## Ti$_{2}$TaAl$_{3}$ [Cmmm, #65]
PET-MAD-S 1.6 (machine-learned potential) results
unit cell volume (Z = 2): 194.6 Å³

## Lu$_{2}$SbTe [R3m, #160]
HSE results
unit cell volume (hexagonal axes): 339.6 Å³
number of atoms in the cell: 12
volume per atom: 28.30 Å³

## LaPd [P21/m]
HSEsol results
unit cell volume (4 atoms): 99.56 Å³

## YTh2SiN5 [P4/ncc]
r²SCAN results
volume of the conventional unit cell (36 atoms): 514.4 Å³

## TaCu$_{2}$Pd [Pmmn, #59]
EAM (force field) results
conventional cell volume (8 atoms): 110.2 Å³

## KV4O10 [Cmcm]
B3LYP results
unit-cell volume (Z = 4): 845.4 Å³

## LiNbO3-type ZnSnO3 [R3c]
r²SCAN results
volume of the unit cell (hexagonal axes, 30 atoms): 339.1 Å³
volume per atom: 11.30 Å³

## Rb$_{2}$UO$_{2}$Cl$_{4}$·2H$_{2}$O [P-1, #2]
r²SCAN+rVV10 results
cell volume V: 285.0 Å³
number of formula units Z: 1

## Nb$_{3}$Cu [Pm-3m, #221]
r²SCAN results
volume of the conventional unit cell (Z = 1): 65.98 Å³
volume per atom: 16.50 Å³

## BaNH [Pnma, #62]
r²SCAN+rVV10 results
unit cell volume (12 atoms): 204.1 Å³
volume per atom: 17.01 Å³

## MoN$_{2}$ [P-6m2, #187]
PET-MAD-S 1.6 (machine-learned potential) results
unit cell volume (3 atoms): 27.89 Å³

## NbO$_{2}$ [Fmm2, #42]
LDA+U results
conventional cell volume (Z = 4): 145.7 Å³

## Ag$_{2}$CuInSe$_{4}$ [I-42m, #121]
r²SCAN results
cell volume V: 366.4 Å³
number of atoms in the cell: 16

## SiC [C2, #5]
GGA-PBEsol results
unit cell volume (Z = 6): 126.8 Å³
volume per atom: 10.56 Å³

## CeS [Fm-3m]
GGA-PBE results
cell volume V: 183.8 Å³
number of atoms in the cell: 8

## TaNbRu$_{5}$Pt [Pmm2, #25]
GGA-PBE results
volume of the unit cell: 119.2 Å³
number of atoms in the cell: 8
volume per atom: 14.90 Å³

## Zr$_{2}$Ge$_{2}$SbTe [P4/nmm, #129]
r²SCAN results
conventional cell volume: 267.7 Å³
number of atoms in the cell: 12

## Ga$_{3}$BP$_{4}$ [Amm2, #38]
SG4 results
conventional cell volume: 282.1 Å³
number of atoms in the cell: 16

## Ti$_{6}$Ta$_{2}$C$_{7}$ [Fm-3m, #225]
r²SCAN results
unit cell volume: 665.4 Å³
number of formula units Z: 4

## Rb$_{6}$SrCl$_{8}$ [Fm-3m, #225]
r²SCAN+rVV10 results
cell volume (Z = 4): 2222 Å³

## Rb$_{2}$HgMnCl$_{6}$ [Fm-3m, #225]
r²SCAN+U+rVV10 results
unit cell volume (Z = 4): 1084 Å³

## Lu$_{3}$Ni$_{2}$Pb$_{4}$ [P-6, #174]
r²SCAN results
unit-cell volume: 204.3 Å³
number of atoms in the cell: 9

## SrHgGe [P6$_{3}$mc, #186]
GGA-PBE results
unit-cell volume: 165.6 Å³
number of formula units Z: 2

## alpha-KHoW$_{2}$O$_{8}$
HSE results
cell volume: 629.3 Å³
number of atoms in the cell: 48

## LaCu$_{2}$Zn$_{9}$ [I4$_{1}$/amd, #141]
r²SCAN results
conventional cell volume (48 atoms): 732.5 Å³

## Sc2W3Si4 [P21/c]
r²SCAN results
unit cell volume: 279.4 Å³
number of formula units Z: 2

## Na$_{3}$LaB$_{2}$S$_{6}$ [P2$_{1}$/c, #14]
HSE results
cell volume V: 1103 Å³
number of formula units Z: 4

## Gd(SH)$_{2}$Cl [P2$_{1}$/m, #11]
r²SCAN+rVV10 results
cell volume (12 atoms): 209.3 Å³
volume per atom: 17.44 Å³

## W4B2C3 [R-3m]
r²SCAN results
volume of the unit cell (hexagonal axes, 54 atoms): 539.5 Å³

## Sr3Nb2O7 [I4/mmm]
r²SCAN+rVV10 results
unit cell volume (Z = 2): 332.9 Å³

## Ag2NiSn [P3m1]
GGA-PBEsol results
unit cell volume: 67.74 Å³
number of formula units Z: 1

## Cu2GaBS4 [I-4]
HSE results
unit cell volume (16 atoms): 263.8 Å³